Computed values

compound, case, theory, κL along a [W m⁻¹ K⁻¹], phonon thermal conductivity along b [W m⁻¹ K⁻¹], lattice thermal conductivity along the c axis [W m⁻¹ K⁻¹]
perovskite DyCrO₃, T = 600 K, r²SCAN+U, 4.7, 4.3, 4.4